| Crystal | Symmetry | Functional | Result |
|---|---|---|---|
| In3GaN3As | P3m1 | GFN1-xTB (tight binding) | volume of the unit cell 143.6 Å³; number of formula units Z 1 |
| Fe2BiSb2O7 | P21 | PBE+U | volume of the unit cell (24 atoms) 334.3 Å³; volume per atom 13.93 Å³ |
| Cs2BeCrBr6 | P21/m | r2SCAN+rVV10 | volume of the unit cell 676.2 Å³; number of atoms in the cell 20 |
| Lu2S2Se | Immm | PET-MAD-S 1.6 (machine-learned potential) | volume of the unit cell (Z = 2) 254.8 Å³; volume per atom 25.48 Å³ |
| SrHg4Ge3 | P4/mmm | MS-PBEl | volume of the unit cell (Z = 1) 194.8 Å³ |
| YSc2N3 | P-3m1 | PET-OMat-S (machine-learned potential) | volume of the unit cell (6 atoms) 75.48 Å³ |
| Pb3Cd2S3Te2 | R3m | PET-OMAD-S (machine-learned potential) | volume of the unit cell (hexagonal axes, Z = 3) 780.5 Å³ |
| Rb2SnGeO3 | R3m | hybrid DFT (HSE06) | volume of the unit cell (hexagonal axes) 467.7 Å³; number of formula units Z 3 |
| AuPbSb | F-43m | hybrid DFT (HSE06) | volume of the unit cell 327.9 Å³; number of atoms in the cell 12 |
| rutile-type SiO2 | - | DFT-PBE | volume of the unit cell 48.06 Å³; number of formula units Z 2 |
| Ru2RhAl3 | Cmmm | HISS+SOC | volume of the unit cell 155.5 Å³; number of atoms in the cell 12 |
| LiRhSe2 | R-3m | DFT (r2SCAN) | volume of the unit cell (hexagonal axes) 220.9 Å³; number of atoms in the cell 12 |
| In2AlN2P | C2 | DFT (r2SCAN) | volume of the unit cell 201.0 Å³; number of formula units Z 2; volume per atom 16.75 Å³ |
| MnNiGe | P4/nmm | r2SCAN+rVV10 | volume of the unit cell (6 atoms) 79.02 Å³; volume per atom 13.17 Å³ |
| ZnS | P3m1 | DFT (r2SCAN) | volume of the unit cell (Z = 10) 391.4 Å³ |
| InSbP2O8 | C2/m | DFT (r2SCAN) | volume of the unit cell 354.8 Å³; number of atoms in the cell 24 |
| AgP3 | Pm-3m | MACE-MPA-0 (machine-learned potential) | volume of the unit cell (Z = 1) 64.56 Å³ |
| Ga2AlB3P6 | P3m1 | PBE+D3(BJ) | volume of the unit cell 194.5 Å³; number of formula units Z 1 |
| Ti2Ru6C | Fm-3m | DFT (r2SCAN) | volume of the unit cell 477.8 Å³; number of formula units Z 4 |
| C15 ZrFe2 | - | LAK | volume of the unit cell 387.1 Å³; number of atoms in the cell 24 |
| ordered ZrRhSb0.75As0.25 | P-43m | DFT (r2SCAN) | volume of the unit cell 243.7 Å³; number of atoms in the cell 12 |
| CaSrSn2O6 | Pmm2 | DFT-PBE | volume of the unit cell 138.1 Å³; number of atoms in the cell 10 |
| zinc-blende GaN | F-43m | DFT-PBEsol | volume of the unit cell (8 atoms) 94.71 Å³ |
| BaPbTi2O6 | Fm-3m | BLYP | volume of the unit cell 530.5 Å³; number of formula units Z 4 |
| CaRuP | P4/nmm | DFT-PBEsol | volume of the unit cell 109.9 Å³; number of atoms in the cell 6 |
| HfTe3 | P21/m | r2SCAN+D3(BJ) | volume of the unit cell 233.1 Å³; number of formula units Z 2 |
| BaVSe3 | Cmc21 | r2SCAN+rVV10 | volume of the unit cell 500.2 Å³; number of formula units Z 4 |
| PaHf2O2N3 | Cmcm | hybrid DFT (HSE06) | volume of the unit cell 481.0 Å³; number of atoms in the cell 32 |
| Sr2CoH5 | I4mm | DFT (r2SCAN) | volume of the unit cell 204.8 Å³; number of atoms in the cell 16; volume per atom 12.80 Å³ |
| SrNiMn2O6 | C2/m | PBE+U | volume of the unit cell (Z = 4) 448.8 Å³ |
| BaFe2O4 | P6322 | DFT (r2SCAN) | volume of the unit cell (Z = 2) 224.7 Å³; volume per atom 16.05 Å³ |
| chalcopyrite CdSnP2 | - | r2SCAN+rVV10 | volume of the unit cell 403.2 Å³; number of atoms in the cell 16; volume per atom 25.20 Å³ |